{"compound": "tetragonal barium cerium cobalt oxide BaCeCo2O6", "space_group": "P4/mmm", "method": "PBEsol", "cell volume V (Z = 1) [Å³]": 109.3}
{"compound": "SrCd2Sb2", "space_group": "P-3m1", "method": "PBE", "cell volume V [Å³]": 156.8, "number of atoms in the cell": 5}
{"compound": "tetragonal Fe-Pd-Cu compound FePd2Cu", "space_group": "P4/mmm", "method": "PBEsol", "cell volume V [Å³]": 52.48, "number of atoms in the cell": 4}
{"compound": "rock-salt aluminum arsenide", "method": "GFN1-xTB (tight binding)", "cell volume V (8 atoms) [Å³]": 132.4}
{"compound": "orthorhombic Y-Co-Zn-Pb compound Y2CoZn4Pb4", "space_group": "Pmm2", "method": "PBE", "cell volume V [Å³]": 246.4, "number of formula units Z": 1, "volume per atom [Å³]": 22.40}
{"compound": "monoclinic TiAlTe3Cl", "space_group": "Pm", "method": "r2SCAN+D4", "cell volume V [Å³]": 367.7, "number of formula units Z": 2, "volume per atom [Å³]": 30.64}
{"compound": "marcasite chromium diantimonide", "method": "PBE", "remark": "not the ground state", "cell volume V (6 atoms) [Å³]": 142.2}
{"compound": "KPdTe", "space_group": "Pmma", "method": "r2SCAN+rVV10", "cell volume V (6 atoms) [Å³]": 183.5}